[r2SCAN+rVV10] BaAu2SnSe3S (P1): energy separation ΔE to the next valence band = 1.22 eV
[r2SCAN+rVV10] ZnSrCl4 (I41/a, tetragonal), T/K = 300: κL along a in a single 100 nm grain = 1.3 W/mK, single-grain lattice thermal conductivity κl (b axis, 100 nm grain) = 1.3 W/mK, c-axis lattice thermal conductivity of a single 100 nm grain = 1.0 W/mK
[r2SCAN+rVV10] IrH2Cl6 (C2/c, monoclinic): volume = 21 Å3/atom
[r2SCAN] RuNb2Ta3 (Imma, orthorhombic): shear modulus = 65 GPa, Young modulus = 178 GPa
[r2SCAN] Cr2InRbO8 (C2/m, monoclinic): Cr 3d orbital occupancy per atom = 3.9, occupied Cr 3d band center relative to the valence band maximum = -3.45 eV, O 2p orbital occupancy per atom = 4.7, occupied O 2p band center relative to the valence band maximum = -1.90 eV
[HSE06] Sn2Ga2Se5 (Pna21, orthorhombic): calculated Eg^dir = 1.99 eV, calculated SOC-corrected band gap = 1.77 eV, calculated smallest direct gap including spin–orbit coupling (SOC) = 1.94 eV
[r2SCAN] InPdLa (P-62m, hexagonal): width of the hyperbolic region = 0.00 eV, ⟨ε2^inter⟩ (800–2500 nm) = 30
[r2SCAN] Sc3VO (P4/mmm): Sc–O nearest-neighbor distance = 2.09 angstrom, Sc–V nearest-neighbor distance = 3.10 angstrom
[r2SCAN] La2Pt3In4 (Pnma): N_5d(EF) of La in states/(eV·La atom) = 0.55, N_4f(EF) of La in states/(eV·La atom) = 0.083, N_5d(EF) of Pt in states/(eV·Pt atom) = 0.19, N_5s(EF) of In in states/(eV·In atom) = 0.046, N_5p(EF) of In in states/(eV·In atom) = 0.39
[r2SCAN+rVV10 with HSE06 band edges] ordered In0.2Al0.8Sb (Imm2, orthorhombic), V_In (remark: further charges may be stable): unpaired electron number in the q = +1 state = 0.00, unpaired electron number in the q = -1 state = 0.00, unpaired electron number in the q = -2 state = 1, unpaired electron number in the q = -3 state = 0.00
[r2SCAN+rVV10 with HSE06 band edges] orthorhombic MoO3(100) grown on tetragonal HfO2(101), fit 2: Ev(film) - Ev(substrate) = -1.59 eV, Ec(film) - Ec(substrate) = -4.69 eV
[r2SCAN+U] Fr3MnF6 (I4/mmm): onset of opposite-spin states below the top of the valence band = 2.25 eV, absolute difference between majority- and minority-spin CBM energies = 2.02 eV
[HSE06] MgNi2O4 (I41/a), (001) surface, ending in Mg over 2 O, from the bulk band edges: surface electron affinity = 3.6 eV
[r2SCAN+rVV10] MgTlSbI6 (P312, trigonal): mean atoms-in-molecules (AIM) basin volume for Tl = 33.1 Å^3, mean atoms-in-molecules (AIM) basin volume for Mg = 6.6 Å^3, mean atoms-in-molecules (AIM) basin volume for Sb = 23.2 Å^3, mean atoms-in-molecules (AIM) basin volume for I = 50.5 Å^3
[r2SCAN] CdK4P2(10-11) surface (R-3m, rhombohedral): γ_surf = 0.2 J/m2
[Slack's formula on r2SCAN's elastic constants] ordered Be2PdSe2.5S0.5 (P-4m2, tetragonal): lattice thermal conductivity estimated with the Slack equation at room temperature = 2.0 W/mK
[r2SCAN] spinel V2AlO4 (Fd-3m, cubic) (remark: the magnetic order is undecided): magnetic moment per atom = 0.0 μ_B/atom
[r2SCAN+rVV10] MnCe2Tl2S6 (C2/m, monoclinic): μ_Ce = 0.16 μB, μ_Mn = 4.29 μB
[r2SCAN] RhFe3Nb2 (P63/mmc, hexagonal): mean atoms-in-molecules (AIM) basin volume for Nb = 14.9 Å^3, mean atoms-in-molecules (AIM) basin volume for Fe = 12.5 Å^3, mean atoms-in-molecules (AIM) basin volume for Rh = 17.7 Å^3
[r2SCAN] beta-V2Pb3O8: O 2p orbital occupancy per atom = 4.8, occupied O 2p band center relative to the valence band maximum = -2.24 eV
[optB86b-vdW] Rb2CuCl4 (Cmce): isotropic shear modulus = 8.09 GPa, Young's modulus (isotropic average) = 21.1 GPa, Poisson's ratio of a randomly oriented polycrystal = 0.304, elastic constant C11 = 46.6 GPa, elastic constant C12 = 13.6 GPa, elastic constant C13 = 13.5 GPa
[r2SCAN] ScYCSe (P-3m1, trigonal): imaginary part of the dielectric constant due to interband transitions at 0.5 eV = 0.05, imaginary part of the dielectric constant due to interband transitions at 0.75 eV = 4.6, imaginary part of the dielectric constant due to interband transitions at 1 eV = 5.7, imaginary part of the dielectric constant due to interband transitions at 1.25 eV = 4.4, imaginary part of the dielectric constant due to interband transitions at 1.5 eV = 4.9, imaginary part of the dielectric constant due to interband transitions at 2 eV = 8.9
[r2SCAN] Pd7YSb2 (I4/mmm, tetragonal): Pd–Sb nearest-neighbor distance = 2.65 angstrom, Y–Pd nearest-neighbor distance = 2.89 angstrom
[PBEsol] RuTaAs (F-43m, cubic): lowest zone-center optical phonon frequency (negative if imaginary) = 181.2 cm⁻¹, refractive index difference ne − no = 0.000
[r2SCAN+rVV10] hexagonal MoN(10-11) deposited on orthorhombic NbB(111): interface separation energy = 4.51 J/m2, shortest film–substrate distance = 1.98 angstrom, contact potential difference = -0.41 eV
[r2SCAN with HSE06 band edges] AlSb(001)/Mo2N interface (remark: this method failed its lab check): barrier height ΦBn = 0.90 eV, barrier height ΦBp = 0.67 eV
[HSE06+SOC] orthorhombic PdSe2: intrinsic a-axis conductivity per unit relaxation time (σa/τ) at room temperature = 4.5e-05 ×10¹⁸ per Ω m s, intrinsic a-axis conductivity per unit relaxation time (σa/τ) at T = 600 K = 0.029 ×10¹⁸ per Ω m s, intrinsic a-axis conductivity per unit relaxation time (σa/τ) at T = 900 K = 0.30 ×10¹⁸ per Ω m s, b-axis electrical conductivity per relaxation time σ/τ of the undoped material at room temperature = 5.8e-05 ×10¹⁸ per Ω m s, b-axis electrical conductivity per relaxation time σ/τ of the undoped material at 600 K = 0.037 ×10¹⁸ per Ω m s, b-axis electrical conductivity per relaxation time σ/τ of the undoped material at 900 K = 0.40 ×10¹⁸ per Ω m s
[r2SCAN] Zn4Cu4Sr3(110) surface (Immm, orthorhombic): γ_surf = 0.8 J/m2
[r2SCAN] K2NiH5 (P4/mmm), (101) surface, no spin: γ_surf = 0.2 J/m2
[r2SCAN+rVV10] C12H10Cl2HgN4 (P-1, triclinic): elastic constant C11 = 18.6 GPa, elastic constant C12 = 11.4 GPa, elastic constant C13 = 11.1 GPa, elastic constant C22 = 33.4 GPa, elastic constant C23 = 8.8 GPa, elastic constant C33 = 20.5 GPa
[PET-OMat-S+D3(BJ) (machine-learned potential)] InSc5N6 (P4/mmm, tetragonal): formation energy = -1.7 eV/atom
[r2SCAN+rVV10] Ba3O2 (I41md, tetragonal): formation energy = -2.2 eV/atom